Computed values

Task: estimate the r2SCAN+rVV10 with HSE06 band edges result for the point defect O_S in TlGeS2 in #62 (position 8d, fractional coordinates 0.16, 0.5, 0.65, growth limit with the lowest E_form for this defect) (remark: further charges may be stable).
Answer: ΔEf(q = 0) with the Fermi energy at the VBM 0.44 eV

Q: What does r2SCAN+rVV10 give for InZnSb in #62?
A: The formation enthalpy is 0.00 eV atom⁻¹.

Task: estimate the DFT (LDA) result for Cs2SeF2Cl4 in #139.
Answer: formation enthalpy -1.96 eV atom⁻¹

Task: estimate the r2SCAN+DMFT at 600 K with a fixed double counting, paramagnetic result for VCo in Pm-3m.
Answer: DMFT gap in the paramagnetic phase 0.0 eV and long-time local moment from DMFT 0.67 μ_B

Q: What does hybrid DFT (HSE06) give for C10H22O2Sn in #2?
A: The calculated Eg^dir is 4.41 eV, the calculated band gap in the presence of spin-orbit coupling is 4.39 eV and the calculated minimum direct band gap with spin-orbit coupling is 4.39 eV.

Task: estimate the hybrid DFT (HSE06) result for InTlThF6 in #174 (ε_biax = +3% in the (0001) plane, all other strains zero).
Answer: wavenumber of the lowest-lying optical phonon at the Brillouin zone centre (negative if imaginary) -37.68 cm^-1

Task: estimate the HSE06 with spin–orbit coupling result for electrons in Li3BS3 (lithium orthothioborate) in #62.
Answer: maximum power factor divided by relaxation time at room temperature 10 ×10¹⁰ W/(m K² s), maximum power factor divided by relaxation time at 600 K 21 ×10¹⁰ W/(m K² s) and maximum power factor divided by relaxation time at 900 K 24 ×10¹⁰ W/(m K² s)

Task: estimate the hybrid DFT (HSE06) result for C_Al–H_i in alpha-aluminum oxide in #167 (remark: C_Al–H_i(-2) has rearranged away from the named sites).
Answer: (0/-2) thermodynamic transition level above the valence band edge 5.67 eV and (0/-2) thermodynamic transition level below the conduction band edge 2.44 eV

Q: What does DFT (r2SCAN) give for a random alloy of TiZrC (23.3% Ti) in #225?
A: The formation enthalpy is -0.94 eV atom⁻¹.

Task: estimate the DFT-PBEsol result for BeCdZnS3 in Cm.
Answer: speed of sound (shear waves, polycrystal) 2.851 km/s and Debye temperature from elastic constants 356.5 K

Task: estimate the DFT (r2SCAN) result for a dilute Ir solute in Hf3Si2 in #127 (remark: it replaces Si).
Answer: enthalpy of dissolution per solute atom at saturation 1.06 eV and volume change 4.7 Å³ per solute atom

Q: What does r2SCAN with HSE06 band edges give for interstitial S in AgCuAl2S4 in I-42m (in the growth that favours it most)?
A: The formation energy with the Fermi level at midgap is 1.82 eV.

Q: What does DFT (r2SCAN) give for CaZr4N6 in Cmcm?
A: The 11 component of the elastic stiffness tensor in Voigt notation is 436 GPa, the 12 component of the elastic stiffness tensor in Voigt notation is 84.1 GPa, the 13 component of the elastic stiffness tensor in Voigt notation is 94.8 GPa, the 22 component of the elastic stiffness tensor in Voigt notation is 395 GPa, the 23 component of the elastic stiffness tensor in Voigt notation is 124 GPa and the 33 component of the elastic stiffness tensor in Voigt notation is 265 GPa.

Q: What does r2SCAN+rVV10 give for PaBr4F in I4/m?
A: The hull distance is 15 meV per atom, the atomisation energy per atom is 4.32 eV atom⁻¹, the density ρ is 4.86 g/cm^3 and the formation energy with SOC is -2.059 eV atom⁻¹.

Q: What does r2SCAN+rVV10 give for Ga4GeO8(20-1) covered by Pt(100)?
A: The shortest film–substrate distance is 2.16 Å and the potential step due to the interface dipole is 0.103 eV.

Q: What does DFT (r2SCAN) give for BaPbF6 in R-3m?
A: The band gap pressure coefficient is 21.3 meV/GPa, the calculated band-gap deformation potential dE_g/d ln V is -1.16 eV, the calculated volume deformation potential of the minimum direct band gap is -1.16 eV and the bulk modulus (K) is 54.4 GPa.

Task: estimate the r2SCAN+rVV10 result for Mn2PtS6 in C2/m.
Answer: single-layer ionization energy (IE) 6.29 eV, 1L electron affinity 5.20 eV, monolayer thickness between outermost atomic centers 2.61 Å, center-to-center distance between adjacent layers in the bulk 5.69 Å and nearest atom-pair distance across the interlayer gap 3.62 Å

Task: estimate the hybrid DFT (HSE06) result for a (11-20)-oriented SnLa2MgO6 surface in #148 (11.4 Å thick layer).
Answer: surface energy per unit area 1.11 J/m²

Q: What does DFT (r2SCAN) give for MnPa2Se6 in P21/c?
A: The Mn–Se nearest-neighbor distance is 2.58 Å and the Pa–Se nearest-neighbor distance is 2.73 Å.

Q: What does hybrid DFT (HSE06) give for F on O's site next to a vacancy of O in rutile SnO2 in P42/mnm?
A: The spin magnetic moment in the +3 charge state is 0 μ_B and the spin magnetic moment in the +1 charge state is 0 μ_B.

Task: estimate the DFT (r2SCAN) result for ZnBiF5 in #14.
Answer: Bader volume averaged over Bi sites 18.7 Å3, Bader volume averaged over Zn sites 8.8 Å3 and Bader volume averaged over F sites 14.2 Å3

Task: estimate the r2SCAN+rVV10 result for amorphous Ge38In10Se52 (remark: a learned potential made the glass).
Answer: vibrational specific heat (harmonic, T = 500 K) 0.306 J g⁻¹ K⁻¹ and vibrational specific heat (harmonic, T = 600 K) 0.308 J g⁻¹ K⁻¹

Task: estimate the DFT (r2SCAN) result for Ga2Zn2Ba in #129.
Answer: Zn–Ga nearest-neighbor distance 2.62 Å and Ba–Zn nearest-neighbor distance 3.43 Å

Task: estimate the r2SCAN+rVV10 result for Sn4Ni in #68 (spin polarization neglected).
Answer: density ρ 7.91 g/cm^3, atomisation energy per atom 3.80 eV atom⁻¹ and DOS at EF 0.43 per eV per atom

Task: estimate the DFT (r2SCAN) result for IrSb2 in #58.
Answer: 5d orbital population per Ir atom (occupied states) 8.2, EF-referenced center of mass of the occupied Ir 5d partial DOS -2.78 eV, 5s orbital population per Sb atom (occupied states) 1.7, EF-referenced center of mass of the occupied Sb 5s partial DOS -9.42 eV, 5p orbital population per Sb atom (occupied states) 3.2 and EF-referenced center of mass of the occupied Sb 5p partial DOS -3.28 eV

Q: What does DFT (r2SCAN) give for AlCu2CaS4 in #121?
A: The average volume per atom is 18.8 Å^3/atom.

Q: What does r2SCAN+U give for Mo2La4O11 in #86?
A: The 16 component of the elastic stiffness tensor in Voigt notation is 6.2 GPa.

Q: What does DFT (r2SCAN) give for Al12Mo in #204?
A: The pressure coefficient of the highest-frequency mode is 5.5 cm-1/GPa, the γi of the highest-frequency mode is 1.36, the lowest mode Grüneisen parameter γi, excluding modes below 50 cm-1 is -0.1 and the bulk modulus B is 95 GPa.

Task: estimate the DFT (r2SCAN) result for Bi2Au2Ag3 in #12.
Answer: interband ε2 at 3 eV 12 and interband ε2 at 5 eV 5.1

Q: What does DFT (r2SCAN) give for Ga4NiLu in #63?
A: The elastic shear modulus is 53 GPa and the Young's modulus E is 136 GPa.

Task: estimate the r2SCAN+rVV10 with HSE06 band edges result for AlInAs2(100) [zincblende (110)]/cubic HfO2(110).
Answer: valence band offset ΔEv (positive if lower in HfO2) 3.75 eV and conduction band offset ΔEc (positive if lower in HfO2) -0.289 eV

Q: What does r2SCAN+rVV10 give for NpCsTeSe in #160?
A: The density of states effective mass for electrons is 0.99 mₑ, the Nc at room temperature is 2.5e+19 cm⁻³, the energy difference from the first conduction band to the next with the same spin is 0.16 eV, the hole eff. mass is 1.0 mₑ, the hole density-of-states effective mass is 3.3 mₑ and the effective density of states at the valence band edge at room temperature is 1.5e+20 cm⁻³.